crystal  symmetry  method  result
Ti2AgNaRb2O6  No. 5  MACE-MPA-0 (machine-learned potential)  cell volume V (24 atoms) 381.7 Å³
Zn2AuCaGe  No. 107  HSE12s  cell volume V 198.5 Å³; number of formula units Z 2
Pd2Al  Pnma  r²SCANh  cell volume V (Z = 4) 170.9 Å³
SnCdO2  No. 129  DFT (LDA)  cell volume V (Z = 2) 119.6 Å³
BiPt63  No. 225  DFT-r2SCAN  cell volume V 3948 Å³; number of formula units Z 4; volume per atom 15.42 Å³
In2Pd4Co2Hf2Sc3Sb3  No. 119  r²SCAN+rVV10  cell volume V 629.1 Å³; number of formula units Z 2
CoCdO3  R-3  SevenNet-l3i5 (machine-learned potential)  cell volume V (hexagonal axes) 337.0 Å³; number of atoms in the cell 30; volume per atom 11.23 Å³
BiSI  F-43m  DFT-r2SCAN  cell volume V (Z = 16) 1832 Å³; volume per atom 38.16 Å³
ZnCdMgSe3  No. 156  DFT-r2SCAN  cell volume V 155.5 Å³; number of atoms in the cell 6
GaIn2F6  No. 12  DFT-r2SCAN  cell volume V 259.3 Å³; number of atoms in the cell 18
CdF2  P42/mnm  DFT-PBE  cell volume V 96.10 Å³; number of atoms in the cell 6; volume per atom 16.02 Å³
CdRuSr2O6  No. 12  DFT-PBEsol  cell volume V 264.7 Å³; number of formula units Z 2